r²SCAN+rVV10 gives amorphous Si0.68Ca0.25Zr0.07O1.622N0.085 (remark: a learned potential made the glass; this method failed its lab check; its conductivities tend to be low) a κ_AF(300 K) of 0.795 W m-1 K-1 and an α(300 K) of 0.416 mm²/s.

r²SCAN+rVV10 gives amorphous Sb50As19S31 (remark: a learned potential made the glass; this method failed its lab check; its conductivities tend to be low) a κ_AF(300 K) of 0.174 W m-1 K-1 and an α(300 K) of 0.125 mm²/s.

r²SCAN+rVV10 gives amorphous Si0.4Y0.32Al0.28O1.389N0.208 (remark: a learned potential made the glass; this method failed its lab check; its conductivities tend to be low) a κ_AF(300 K) of 0.875 W m-1 K-1 and an α(300 K) of 0.408 mm²/s.

r²SCAN+rVV10 gives amorphous 37In2O3–63SnO2 (mol%) (remark: a learned potential made the glass; this method failed its lab check; its conductivities tend to be low) a κ_AF(300 K) of 0.802 W m-1 K-1 and an α(300 K) of 0.326 mm²/s.